Simulation summary

Cs4In4PoTe3 (I4mm) by PET-MAD-S 1.6 (machine-learned potential) => volume of the conventional unit cell (Z = 2) 1059 Å³
CaLa2Te4 (I-42d) by r2SCAN+rVV10 => volume of the conventional unit cell 900.2 Å³, number of atoms in the cell 28, volume per atom 32.15 Å³
MgMnNi4Au2N2 (I4/mmm) by DFT (PBEsol) (remark: not the ground state) => volume of the conventional unit cell (Z = 2) 229.9 Å³, volume per atom 11.49 Å³
ZrTiSe2Te2 (P2/m) by rVV10 => volume of the conventional unit cell 163.1 Å³, number of atoms in the cell 6
MnCu4In (F-43m) by DFT (PBEsol) => volume of the conventional unit cell (24 atoms) 321.8 Å³
ordered Ti2ZnAl0.5Ga2.5 (Cm) by PET-OMAD-S (machine-learned potential) => volume of the conventional unit cell 359.0 Å³, number of atoms in the cell 24
scandium monoantimonide (ScSb) (P213) by DFT (PBEsol) => volume of the conventional unit cell 182.1 Å³, number of formula units Z 4, volume per atom 22.77 Å³
CsSrP (R-3m) by PET-OMat-S (machine-learned potential) => volume of the conventional unit cell (hexagonal axes, 18 atoms) 732.2 Å³
Ni3SnSb (P-6m2) by r2SCAN meta-GGA => volume of the conventional unit cell 76.45 Å³, number of atoms in the cell 5
Co5Cu2 (Immm) by EAM (force field) => volume of the conventional unit cell 158.4 Å³, number of atoms in the cell 14, volume per atom 11.32 Å³
Ge2Sb2S5 (Cm) by MACE-MPA-0 (machine-learned potential) => volume of the conventional unit cell (Z = 2) 468.9 Å³, volume per atom 26.05 Å³
calcium carbodiimide (CaCN2) (R-3m) by PET-MAD-S 1.6 (machine-learned potential) => volume of the conventional unit cell (hexagonal axes) 175.9 Å³, number of atoms in the cell 12
Ca4Ir7As6 (Im-3m) by r2SCAN meta-GGA => volume of the conventional unit cell (34 atoms) 580.4 Å³
In3AlGaAs5 (Cm) by MACE-MPA-0 (machine-learned potential) => volume of the conventional unit cell 542.6 Å³, number of formula units Z 2
BaMnTaO5 (C2/m) by r2SCAN+U => volume of the conventional unit cell (Z = 8) 823.7 Å³
Ge2SnS2Se (P3m1) by r2SCAN meta-GGA (remark: doubtful: it relaxed to a cell whose proportions differ from the given one's by over 8%) => volume of the conventional unit cell 142.7 Å³, number of formula units Z 1
Sc3Ni2Hg (P4/mmm) by PET-OMat-S (machine-learned potential) => volume of the conventional unit cell (Z = 1) 107.1 Å³
ordered Mg0.2Zn0.8Se (I-4m2) by DFT-LDA => volume of the conventional unit cell 448.5 Å³, number of atoms in the cell 20
YTeF (C2/m) by r2SCAN+D3(BJ)-ATM => volume of the conventional unit cell 290.5 Å³, number of formula units Z 4
Co2Be3Si (C2) by r2SCAN meta-GGA => volume of the conventional unit cell 107.5 Å³, number of atoms in the cell 12
Pb3Sn3S2Se4 (P-3m1) by DFT (PBEsol) => volume of the conventional unit cell (12 atoms) 316.8 Å³, volume per atom 26.40 Å³
sodium hexahydroaluminate (Na3AlH6) (P21/c) by r2SCAN meta-GGA => volume of the conventional unit cell 223.4 Å³, number of formula units Z 2
Zn3SSeTe (P3m1) by Stillinger-Weber (force field) => volume of the conventional unit cell 143.4 Å³, number of atoms in the cell 6
dititanium nitride (Ti2N) (P63/mmc) by SevenNet-0 (machine-learned potential) => volume of the conventional unit cell (6 atoms) 71.21 Å³
ScNiCuZn (F-43m) by r2SCAN meta-GGA => volume of the conventional unit cell 222.3 Å³, number of formula units Z 4
K2TaSbO6 (P4/mmm) by r2SCAN meta-GGA => volume of the conventional unit cell 126.0 Å³, number of formula units Z 1
IrGe (P63mc) by HSEsol => volume of the conventional unit cell 80.34 Å³, number of atoms in the cell 4
wurtz-stannite Cu2CdSiSe4 by HSE06 hybrid DFT => volume of the conventional unit cell 364.3 Å³, number of formula units Z 2
Ti2CuAl (Cmmm) by DFT (PBEsol) => volume of the conventional unit cell 118.1 Å³, number of atoms in the cell 8
AcAl2Si2 (I4/mmm) by DFT (PBEsol) => volume of the conventional unit cell 199.7 Å³, number of formula units Z 2, volume per atom 19.97 Å³
kesterite-type CZGeS by r2SCAN meta-GGA => volume of the conventional unit cell 296.5 Å³, number of atoms in the cell 16
TlLuZnS3 (Cmcm) by r2SCAN meta-GGA => volume of the conventional unit cell 575.0 Å³, number of atoms in the cell 24